DFT results

Crystal & Symmetry & System & Method & Result \\
\hline
InAlCl4 & Pnma & - & r2SCAN+rVV10 & E_above_hull 0.0 meV/atom; cohesive energy (E_coh) 3.55 eV/atom; theoretical density 2.78 g/cm3 \\
LiBaB3S6 & Cc & - & DFT-r2SCAN & average volume of lithium atoms by Bader partitioning 4.0 Å^3; average volume of barium atoms by Bader partitioning 27.1 Å^3; average volume of boron atoms by Bader partitioning 4.5 Å^3; average volume of sulfur atoms by Bader partitioning 33.8 Å^3 \\
Ti4Ni2O & Fd-3m & - & DFT-PBEsol & B0 187 GPa \\
GeAs4Se7 & P-3m1 & - & r2SCAN+rVV10 & rigidity modulus 28 GPa; tensile modulus 68 GPa \\
MnAu3 & P4/mmm & - & DFT-r2SCAN & R(450 nm) 58 %; R(550 nm) 56 %; R(633 nm) 59 %; R(650 nm) 61 % \\
C18H10Cr2O6 & P21/c & - & r2SCAN+rVV10 & NN H–C separation 1.08 Å; NN C–O separation 1.16 Å; closest C–C contact distance 1.40 Å; NN Cr–C separation 1.82 Å \\
MgCrF6 & R-3 & at 300 kelvin & r2SCAN+U & 50% quantile of the κL-weighted phonon frequency distribution for a 100 nm grain size 89 cm-1; 90% quantile of the κL-weighted phonon frequency distribution for a 100 nm grain size 322 cm-1 \\
Pd2Te3 & R-3m & (11-20) face, 4.0 Å thin film & DFT-PBEsol & electronic DOS in a window of about ±0.2 eV centered on the Fermi energy 0.400 states/eV per atom \\
Na5SnP3 & P21/c & at 300 K & DFT-r2SCAN & median mean free path Λ of thermal energy carriers 8.4 nm; v_median of heat-carrying phonons 2.4 km/s; τ_median of heat-conducting phonons 3.4 ps \\
SiTe2(0001) [P-3m1]/PtS2(0001) [P-3m1] junction & - & - & r2SCAN+rVV10 & d_min (film–substrate) 3.57 Å; dipole potential step across the interface -0.38 eV \\
Sr5AgGa2 & I4/mcm & (110) surface, ending in 2 Sr over Ga & DFT-r2SCAN & vacuum work function 2.6 eV \\
Y2S & P4/nmm & - & DFT-r2SCAN & average volume per atom 26 Å³ per atom \\